Simulation summary

When MoO(PO4) (Pnma) is calculated with HSE06, the high-frequency dielectric constant ε$_∞$ is 3.52, the refractive index (RI) is 1.88, the birefringence is 0.127, the reflectance R (hν < E$_g$) is 0.093 and the electronic part of the polarisability (α$_{el}$) is 9.77 Å³ per formula unit.
When monoclinic barium zirconium vanadium oxide Ba$_3$Zr$_2$VO$_9$ (C2/m, no. 12) is calculated with HSE06, the high-frequency dielectric constant ε$_∞$ is 4.70, the refractive index (RI) is 2.17, the birefringence is 0.045, the reflectance R (hν < E$_g$) is 0.136 and the electronic part of the polarisability (α$_{el}$) is 27.6 Å³ per formula unit.
We ran HSE06 on trigonal cadmium zinc telluride CdZnTe$_2$ (P3m1, no. 156) and found that its high-frequency dielectric constant ε$_∞$ is 7.09, its refractive index (RI) is 2.66, its birefringence is 0.046, its reflectance R (hν < E$_g$) is 0.206 and its electronic part of the polarisability (α$_{el}$) is 20.0 Å³ per formula unit.
We ran HSE06 on C16H14K2N6O5 (C2) and found that its high-frequency dielectric constant ε$_∞$ is 2.62, its refractive index (RI) is 1.62, its birefringence is 0.129, its reflectance R (hν < E$_g$) is 0.056 and its electronic part of the polarisability (α$_{el}$) is 37.1 Å³ per formula unit.
We ran HSE06 on monoclinic Rb$_2$HPO$_4$·2H$_2$O (P2$_1$/c, no. 14) and found that its high-frequency dielectric constant ε$_∞$ is 2.23, its refractive index (RI) is 1.49, its birefringence is 0.014, its reflectance R (hν < E$_g$) is 0.039 and its electronic part of the polarisability (α$_{el}$) is 12.0 Å³ per formula unit.
We ran r²SCAN on tetragonal magnesium cadmium zinc oxide MgCdZn$_2$O$_4$ (I$\bar{4}$2m, no. 121) and found that its high-frequency dielectric constant ε$_∞$ is 4.20, its ionic dielectric constant is 4.35, its refractive index (RI) is 2.05, its birefringence is 0.002, its reflectance R (hν < E$_g$) is 0.118 and its electronic part of the polarisability (α$_{el}$) is 12.6 Å³ per formula unit.
When monoclinic Cu$_2$ZrTeSeS (C2/m, no. 12) is calculated with r²SCAN, the high-frequency dielectric constant ε$_∞$ is 11.1, the ionic dielectric constant is 3.50, the refractive index (RI) is 3.33, the birefringence is 0.897, the reflectance R (hν < E$_g$) is 0.290 and the electronic part of the polarisability (α$_{el}$) is 25.3 Å³ per formula unit.
We ran r2SCAN and r2SCAN+rVV10 on orthorhombic Al$_3$Te$_3$I (Pnma, no. 62) and found that its high-frequency dielectric constant ε$_∞$ is 6.06, its ionic dielectric constant is 1.48, its refractive index (RI) is 2.46, its birefringence is 0.247, its reflectance R (hν < E$_g$) is 0.178 and its electronic part of the polarisability (α$_{el}$) is 34.6 Å³ per formula unit.
We ran r²SCAN on monoclinic strontium indium tantalum oxide SrInTaO$_5$ (C2/c, no. 15) and found that its high-frequency dielectric constant ε$_∞$ is 3.98, its ionic dielectric constant is 61.2, its refractive index (RI) is 1.99, its birefringence is 0.062, its reflectance R (hν < E$_g$) is 0.110 and its electronic part of the polarisability (α$_{el}$) is 14.2 Å³ per formula unit.
We ran HSE06 on Rb2Cu(H2P2O7)2·2H2O (P-1) and found that its high-frequency dielectric constant ε$_∞$ is 2.26, its refractive index (RI) is 1.50, its birefringence is 0.041, its reflectance R (hν < E$_g$) is 0.040 and its electronic part of the polarisability (α$_{el}$) is 26.7 Å³ per formula unit.
We ran HSE06 on tetragonal LiGa(SeO$_3$)$_2$ (I$\bar{4}$2d, no. 122) and found that its high-frequency dielectric constant ε$_∞$ is 3.01, its refractive index (RI) is 1.74, its birefringence is 0.061, its reflectance R (hν < E$_g$) is 0.072 and its electronic part of the polarisability (α$_{el}$) is 13.2 Å³ per formula unit.
We ran r2SCAN and r2SCAN+rVV10 on monoclinic strontium aluminum arsenide Sr$_3$Al$_2$As$_4$ (C2/c, no. 15) and found that its high-frequency dielectric constant ε$_∞$ is 8.02, its ionic dielectric constant is 7.09, its refractive index (RI) is 2.83, its birefringence is 0.142, its reflectance R (hν < E$_g$) is 0.228 and its electronic part of the polarisability (α$_{el}$) is 40.1 Å³ per formula unit.
When monoclinic lithium lanthanum niobium oxide LiLa$_2$NbO$_6$ (P2$_1$/c, no. 14) is calculated with r²SCAN, the high-frequency dielectric constant ε$_∞$ is 4.59, the ionic dielectric constant is 29.2, the refractive index (RI) is 2.14, the birefringence is 0.044, the reflectance R (hν < E$_g$) is 0.132 and the electronic part of the polarisability (α$_{el}$) is 16.8 Å³ per formula unit.
We ran PBEsol+U on MgCrF6 (R-3) and found that its high-frequency dielectric constant ε$_∞$ is 2.70, its ionic dielectric constant is 3.66, its refractive index (RI) is 1.64, its birefringence is 0.020, its reflectance R (hν < E$_g$) is 0.059 and its electronic part of the polarisability (α$_{el}$) is 8.56 Å³ per formula unit.
When trigonal SnB$_2$O$_3$F$_2$ (P31m, no. 157) is calculated with HSE06, the high-frequency dielectric constant ε$_∞$ is 3.17, the refractive index (RI) is 1.78, the birefringence is 0.031, the reflectance R (hν < E$_g$) is 0.079 and the electronic part of the polarisability (α$_{el}$) is 8.44 Å³ per formula unit.
We ran r²SCAN on orthorhombic sodium silver molybdenum oxide NaAgMoO$_4$ (Pnma, no. 62) and found that its high-frequency dielectric constant ε$_∞$ is 3.59, its ionic dielectric constant is 4.61, its refractive index (RI) is 1.89, its birefringence is 0.157, its reflectance R (hν < E$_g$) is 0.096 and its electronic part of the polarisability (α$_{el}$) is 11.3 Å³ per formula unit.